First-principles data

rhombohedral F6MgSi (R-3, No. 148)
functional: DFT-HSE06
cell volume (hexagonal axes): 283.9 Å³
number of atoms in the cell: 24

orthorhombic GdNi4Si (Cmmm, No. 65)
functional: DFT-HSE06
cell volume V: 162.6 Å³
number of atoms in the cell: 12

CuZnAlSe3 (Cm)
functional: SG4
conventional cell volume: 259.8 Å³
number of atoms in the cell: 12
volume per atom: 21.65 Å³

rhombohedral Al3Ga5N4Sb4 (R3m, No. 160)
functional: DFT-r2SCAN
cell volume (hexagonal axes, 48 atoms): 857.8 Å³

Ag3Ga2 (P-3m1)
functional: DFT-HSE06
cell volume (5 atoms): 93.24 Å³

tetragonal BrCl2CsSn (P4/mmm, No. 123)
functional: HSEsol
unit-cell volume: 176.1 Å³
number of atoms in the cell: 5

In3Al4P7 (R3m)
functional: GFN1-xTB (tight binding)
conventional cell volume (hexagonal axes): 986.8 Å³
number of atoms in the cell: 42
volume per atom: 23.50 Å³

cubic F6GaY (Fm-3m, No. 225)
functional: DFT-PBEsol
cell volume: 532.8 Å³
number of atoms in the cell: 32

rhombohedral Hg2MgTe5Zn2 (R3m, No. 160)
functional: DFT-PBEsol
volume of the conventional unit cell (hexagonal axes): 946.4 Å³
number of atoms in the cell: 30

D023 Al3Hf (I4/mmm, No. 139)
functional: DFT-PBE
cell volume (Z = 4): 275.0 Å³
volume per atom: 17.19 Å³

Mg3C4H4Cl6 (P-1)
functional: r2SCAN+rVV10
cell volume V: 1013 Å³
number of atoms in the cell: 68

Ca5Ni2VO10 (I4/mmm)
functional: PBE+U
cell volume V: 447.1 Å³
number of atoms in the cell: 36

Hg3Zn3SeS3Te2 (Cm)
functional: r2SCAN+D3(BJ)
unit-cell volume (24 atoms): 617.2 Å³
volume per atom: 25.72 Å³

trigonal CoMoNb (P3m1, No. 156)
functional: DFT-PBEsol
unit-cell volume (Z = 1): 43.50 Å³

tetragonal MoO7Sr3Ti (I4mm, No. 107)
functional: PET-OMat-S (machine-learned potential)
unit-cell volume: 330.1 Å³
number of atoms in the cell: 24
volume per atom: 13.76 Å³

tetragonal CaGe2Ru2 (I4/mmm, No. 139)
functional: DFT-r2SCAN
unit cell volume: 180.7 Å³
number of atoms in the cell: 10